Q: What does r2SCAN+rVV10 give for Os(0001) on TaB(101) (CrB structure)?
A: The work of separation is 5.17 J/m², the work of adhesion (at most twice the metal's surface energy) is 5.17 J/m², the contact angle is 65 degrees and the spacing is 1.70 Å.

Task: estimate the r²SCAN result for a nearest-neighbor $\mathrm{Ge_{Al}}$–$\mathrm{Zn_{Al}}$ pair in α-Al$_{2}$O$_{3}$ (remark: some electrons of Ge_Al–Zn_Al(-4) may be the host's own; Ge_Al–Zn_Al(-4) may not be converged).
Answer: metastable transition level above valence band (-3/-4) 7.37 eV

Task: estimate the WC result for Ga$_{2}$AgPSe$_{2}$ (space group I$\bar{4}$m2, no. 119).
Answer: onset of strong absorption (10 per μm) 1.988 eV, reflectance at 589 nm 31.07 %, refractive index at 589 nm 3.419, extinction coefficient at 589 nm 0.558, refractive index at 193 nm 1.954 and extinction coefficient at 193 nm 2.380

Q: What does r²SCAN give for AgScS2 (space group C2/m)?
A: The calculated band gap is 1.33 eV.

Task: estimate the r²SCAN result for Sc$_{6}$Ge$_{2}$SiSe$_{3}$ (space group C2/m, no. 12).
Answer: plasma frequency 2.45 eV, rms Fermi velocity 5.54 ×10⁵ m/s, resistivity times mean free path 47.1 ×10⁻¹⁶ Ω m², lowest plasma frequency 2.22 eV, highest plasma frequency 2.60 eV and resistivity times mean free path along best axis 41.8 ×10⁻¹⁶ Ω m²

Task: estimate the r2SCAN+rVV10 result for CoPt$_{2}$W (space group Ama2, no. 40).
Answer: density of states within about 0.4 eV of the Fermi level 0.650 states/eV per atom, spin polarisation near the Fermi level 5.95 % and largest spin moment on one atom 1.647 μB

Q: What does HSE06 give for a $\mathrm{N_{O}}$ center in Sn$_{2}$S$_{3}$O$_{12}$ (space group P$\bar{1}$, no. 2) (2i position, fractional coordinates 0.31, 0.77, 0.03)?
A: The transition level above valence band (+1/0) is 0.86 eV, the transition level below conduction band (+1/0) is 3.76 eV, the transition level above valence band (0/-1) is 1.28 eV and the transition level below conduction band (0/-1) is 3.34 eV.

Task: estimate the r2SCAN+rVV10 result for SnBi$_{3}$K$_{3}$S$_{8}$ (space group R$\bar{3}$m, no. 166).
Answer: energy above hull 12 meV/atom, cohesive energy 3.42 eV/atom, density 4.45 g/cm³ and formation energy with spin-orbit coupling -0.782 eV/atom

Task: estimate the r2SCAN+rVV10 result for C$_{18}$H$_{10}$N$_{2}$O$_{2}$S$_{2}$ (space group Cc, no. 9).
Answer: electron density of states mass 9.2 m_e, effective density of conduction states at 300 K 7e+20 per cm³, distance to the next conduction band 0.00 eV, hole mass 9.6 m_e, hole density of states mass 8.7 m_e and effective density of valence states at 300 K 6.4e+20 per cm³

Q: What does PBEsol give for a $\mathrm{Cr_{Rh}}$ center in RhNaSe$_{2}$ (space group R$\bar{3}$m, no. 166) (1 out of 7)?
A: The substitution energy is -0.28 eV.

Q: What does r²SCAN give for SrFeIrAs2 (space group I-4m2)?
A: The energy of formation is -0.63 eV/atom.

Q: What does r2SCAN with HSE06 band edges give for N on S's site in MgZn2S3 (space group Imm2) (site 2b at 0 0.5 0.23, in the growth that favours it most)?
A: The formation energy with Fermi level in mid gap is 1.56 eV.